[r2SCAN] EuNaPO4 (#82): density = 4.65 g/cm³, energy above competing phases = 131 meV/atom, cohesive energy = 5.27 eV/atom
[r2SCAN+rVV10] rhombohedral antimony(III) iodide (#148): density = 5.07 g/cm³, energy above competing phases = -128 meV/atom, cohesive energy = 2.16 eV/atom; vs observed: density = 4.85 g/cm³, cohesive energy = 1.73 eV per atom (heats of formation)
[r2SCAN] PbZr2C MAX phase: density = 8.93 g/cm³, cohesive energy = 6.25 eV/atom, states at Fermi level = 0.41 per eV per atom; vs observed: density = 9.2 g/cm³ (M2AX (211 MAX phase), theoretical density from lattice parameters)
[PBE] Ca2Pb (dicalcium plumbide) (#62): density = 4.81 g/cm³, energy above competing phases = -78 meV/atom, cohesive energy = 2.81 eV/atom, states at Fermi level = 0.04 per eV per atom
[r2SCAN] Mo2CuBe3 (R-3m): density = 7.17 g/cm³, energy above competing phases = 29 meV/atom, cohesive energy = 4.65 eV/atom, states at Fermi level = 0.42 per eV per atom
[PBE] K2NH5 (#156): density = 1.27 g/cm³, energy above competing phases = 49 meV/atom, cohesive energy = 2.51 eV/atom
[r2SCAN] Ba3BN2I3 (Pmm2): density = 3.74 g/cm³, energy above competing phases = 169 meV/atom, cohesive energy = 4.37 eV/atom
[PBEsol] RuVSi (#216): density = 6.600 g/cm³, mean distance to the nearest neighbour = 2.450 Å, lattice constant a = 5.659 Å, mean distance from the Ru site to its 8 nearest neighbours = 2.450 Å
[PBE] hexagonal CrAgCs2Cl6: density = 3.63 g/cm³, energy above competing phases = 7 meV/atom, cohesive energy = 3.09 eV/atom
[r2SCAN] Li2BeSiO4 (lithium beryllium silicate) (#31): density = 2.74 g/cm³, energy above competing phases = 37 meV/atom, cohesive energy = 5.67 eV/atom; vs observed: Li2BeSiO4 (liberite, Pc): density = 2.69 g/cm³ (measured specific gravity)
[r2SCAN+U] V2Li3O5 (#1): density = 3.93 g/cm³, energy above competing phases = 31 meV/atom
[r2SCAN+rVV10] CuHfTaSe5 (Cmc21): density = 7.16 g/cm³, energy above competing phases = 40 meV/atom, cohesive energy = 5.07 eV/atom, states at Fermi level = 0.12 per eV per atom